Simulation summary

Crystal  Symmetry  System  Theory  Remark  Result
WTiC2  P31m  (10-10) surface, 14.8 Å film  HISS  doubtful: it includes the strain energy of another functional's geometry  surface energy 1.59 J/m²
Lu5Y11O24  P1  -  DFT-r2SCAN  -  nearest neighbours (Lu–O) 2.20 Å; nearest neighbours (Y–O) 2.23 Å
Be₄MgTe₅  I-4m2  -  GFN1-xTB (tight binding)  without LO-TO splitting  highest zone-center phonon 647 cm⁻¹
Y₂Sc₃In₂N₇  R3m  under biaxial strain of -3% in the (0001) plane  DFT-HSE06  -  calculated band gap 1.40 eV
Li₂ZrN₂ (lithium zirconium nitride)  P-3m1  -  DFT-r2SCAN  -  volume 10.1 Å³ per atom
TiPt₂Al₄(11-20)  R-3m  10.7 Å thin film  DFT-HSE06  -  magnetic moment 0.08 μB per atom
yttrium aluminium monoclinic (YAM)  -  Cl_O, at (0.08, 0.51, 0.39), Wyckoff 4e, for the growth condition that minimizes the defect's E_f  r²SCAN with HSE06 band edges  -  formation energy with Fermi level in mid gap -0.45 eV
Ba₂Zn₂(PO₄)₂(TeO₃)  P2₁/c  -  DFT-r2SCAN  -  electron density of states mass 9.4 m_e; effective density of conduction states at 300 K 7.2e+20 per cm³; distance to the next conduction band 0.00 eV; hole mass 6.7 m_e; hole density of states mass 8.6 m_e; effective density of valence states at 300 K 6.3e+20 per cm³
TaMoCo₂  Cmmm  -  MACE-MPA-0 (machine-learned potential)  -  lowest optical phonon at the zone centre (negative if imaginary) 47.28 cm⁻¹
Sr₄NiPtCu₂P₄  Imm2  under biaxial strain of -1% in the (001) plane  MACE-MPA-0 (machine-learned potential)  -  lowest optical phonon at the zone centre (negative if imaginary) 68.62 cm⁻¹
Cs₂LiAg₃F₁₂  R-3  -  r²SCAN with spin–orbit coupling  -  r2SCAN gap with the coupling 1.98 eV
Co₃Ni₄Pt  Pmmm  -  r²SCAN+DMFT at 600 K with a fixed double counting  -  magnetic ions' share of the states at the poorer edge of the gap by DMFT, taken as 0 if there is no gap or a wide band sets it 0.00 %
KBaAuS₂  P2/c  -  r²SCAN+rVV10  -  electron effective mass 0.58 electron masses
ZnTe (zinc telluride)  P6₄22  -  r²SCAN and r²SCAN+rVV10  signs depend on the cell's orientation  electrons' part of the Pockels coefficient (r41) 0.00 pm/V
Sr₂Zn₄Ge₃Si  P-4m2  -  DFT-r2SCAN  -  permittivity at 633 nm (ε1) 14; permittivity at 633 nm (ε2) 16
ZnCoI₄  I4₁/a  -  r²SCAN+U+rVV10  -  sizes of spin moments (with spin-orbit coupling, Co) 2.58 μB
MnScSe3  C2/m  -  DFT-r2SCAN  -  field gradient Vzz (Mn) -1.21 ×10²¹ V/m²; field gradient's asymmetry (Mn) 0.73; quadrupole coupling size (Mn) 9.66 MHz; highest NQR line (Mn) 2.67 MHz; field gradient Vzz (Sc) -0.62 ×10²¹ V/m²; field gradient's asymmetry (Sc) 0.24
U₂SbN₂(100)  I4/mmm  7.6 Å thin film  PBEsol+SOC  doubtful  work function 3.63 eV
YIn₂Al  P4/mmm  -  DFT-r2SCAN  -  resistivity times mean free path along worst axis 13.3 ×10⁻¹⁶ Ω m²
Ba₃NiTa₂O₉ (barium nickel tantalate)  P-3m1  -  r²SCAN0  -  calculated least direct gap 6.27 eV
Zn₃Te₂Se  Cc  Seᵢ  r²SCAN+rVV10 with HSE06 band edges  -  transition level above valence band (+2/+1) 0.21 eV; transition level below conduction band (+2/+1) 2.02 eV; transition level above valence band (+1/0) 0.25 eV; transition level below conduction band (+1/0) 1.97 eV; transition level above valence band (0/-1) 2.18 eV; transition level below conduction band (0/-1) 0.04 eV
CsAc(CO₃)₂  C2/c  -  r²SCAN shifted to the HSE06 gap  -  refractive index at 589 nm (at 22° from c) 1.59; refractive index at 589 nm (along b) 1.66; refractive index at 589 nm (at 45° from a) 1.69
KScO₂  R-3m  V_Sc  r²SCAN with HSE06 band edges  -  zero phonon line (electron capture at charge -2) 3.25 eV; relaxation energy (electron capture at charge -2) 1.12 eV; mean phonon energy (electron capture at charge -2) 52 meV; lower bound on the Huang Rhys factor (electron capture at charge -2) 21.4; classical barrier to nonradiative capture (electron capture at charge -2) 1.01 eV; emission peak if radiative (electron capture at charge -2) 2.13 eV
MnCo₂Bi₃S₆  C2/m  -  DFT-PBEsol  -  magnetic moment 0.18 μB per atom